Simulation summary

Task: estimate the r²SCAN result for Zn₅Sr (Cmcm).
Answer: n(Zn 3d) per atom summed over filled states 10 and band center ε_3d − E_F of occupied Zn states -7.53 eV